Compound & Theory & Remark & Optical dielectric constant of the film along the surface normal \\
\hline
MgF$_2$(100) on top of hexagonal Co(10$\bar{1}$1) & r²SCAN+rVV10 & this method missed its lab check & 1.96 \\
tetragonal ZrO$_2$(001) on top of tetragonal MoO$_2$(001) & r²SCAN+rVV10 & this method missed its lab check & 4.69 \\